RhLa (Pm-3m) by r²SCAN → ρ 8.76 g/cm³, cohesion energy 5.35 eV atom⁻¹, Fermi-level density of states 0.63 per eV per atom
Lu2YPt2 (P42/mnm) by r²SCAN → ρ 12.16 g/cm³, signed distance to the hull of all other phases (positive above) 38 meV atom⁻¹, cohesion energy 5.98 eV atom⁻¹, Fermi-level density of states 0.46 per eV per atom